DFT results

| Formula | Symmetry | Theory | Wavelength of the reflectance dip [nm] | R at the reflectance dip [%] |
|---|---|---|---|---|
| NdRhIn | P$\bar{6}$2m, no. 189 | r2SCAN | 670 | 47 |
| Cs3AgPo | P63/m | r2SCAN+rVV10 | 620 | 14 |
| LiScAgIn | F$\bar{4}$3m, no. 216 | r2SCAN | 470 | 40 |
| La3Ag2Au | Cmmm | r2SCAN | 610 | 53 |